DFT results

DFT-PBEsol run on Heusler Co₂VAl finished: λep (minority spin) = 0.003, spin-resolved λtr for the minority channel = 0.004